Calculated properties

Calculations on beta-K2Te2 with r2SCAN+rVV10 yield a unit cell volume of 324.8 Å³ and a number of formula units Z of 2.
With EAM (force field), we obtain for CuAl3 (P-3m1) a unit cell volume of 62.59 Å³ and a number of atoms in the cell of 4.
Calculations on LuTe2 (P-3m1) with vdW-DF-cx yield a unit cell volume (Z = 1) of 93.42 Å³.
Calculations on CoSbF6 (P-3) with r2SCAN+U+rVV10 yield a unit cell volume (32 atoms) of 433.6 Å³.
Calculations on Ti2TaSi3 (P2/m) with HSE06 yield a unit cell volume (Z = 1) of 87.81 Å³ and a volume per atom of 14.64 Å³.
Calculations on ScVRh2 (Fm-3m) with r2SCAN yield a unit cell volume of 244.6 Å³ and a number of atoms in the cell of 16.
Calculations on InCoSb (F-43m) with WC yield a unit cell volume of 229.3 Å³ and a number of atoms in the cell of 12.
With Stillinger-Weber (force field), we obtain for HgCdSTe (P3m1) a unit cell volume of 116.4 Å³, a number of formula units Z of 1 and a volume per atom of 29.11 Å³.
With r2SCAN, we obtain for VGe2 (I4/mmm) a unit cell volume (Z = 2) of 86.85 Å³.
Calculations on TiWSi4 (F222) with PBEsol yield a unit cell volume of 324.8 Å³ and a number of atoms in the cell of 24.
Calculations on KO3Br (R3m) with r2SCAN+D3(BJ)-ATM yield a unit cell volume (hexagonal axes) of 248.0 Å³, a number of atoms in the cell of 15 and a volume per atom of 16.53 Å³.
Calculations on InSb (Cmcm) with PBEsol yield a unit cell volume (24 atoms) of 648.7 Å³.
Calculations on SrGeH6 (Fm-3m) with SevenNet-0 (machine-learned potential) yield a unit cell volume (Z = 4) of 549.1 Å³.
With RPBE, we obtain for MgZn3S2Se2 (Pm) a unit cell volume of 385.1 Å³, a number of formula units Z of 2 and a volume per atom of 24.07 Å³.
With PET-OMat-S (machine-learned potential), we obtain for SiO2 (P6222) a unit cell volume of 126.2 Å³ and a number of formula units Z of 3.
Calculations on W6C5 (C2/m) with MACE-MPA-0 (machine-learned potential) yield a unit cell volume (22 atoms) of 247.0 Å³.
Calculations on AgTaO3 (R-3c) with PBEsol yield a unit cell volume (hexagonal axes) of 359.9 Å³ and a number of formula units Z of 6.
With SOGGA, we obtain for YLuNi2In4 (Amm2) a unit cell volume of 313.2 Å³, a number of formula units Z of 2 and a volume per atom of 19.57 Å³.
With r2SCAN, we obtain for KCu3Se2 (C2/m) a unit cell volume of 471.1 Å³ and a number of formula units Z of 4.
Calculations on Gd2LuMg2Si3O11N (I-4) with r2SCAN yield a unit cell volume (160 atoms) of 1773 Å³.
Calculations on CuIn27As27I (R3) with HSEsol yield a unit cell volume (hexagonal axes, Z = 3) of 4647 Å³.
With r2SCAN+rVV10, we obtain for CaCl2 (P-3m1) a unit cell volume of 82.71 Å³ and a number of atoms in the cell of 3.
With PBE, we obtain for NbNi3 (Pmmn) a unit cell volume of 99.28 Å³ and a number of formula units Z of 2.
With r2SCAN, we obtain for KCdSb3O6 (R3) a unit cell volume (hexagonal axes, Z = 3) of 667.6 Å³.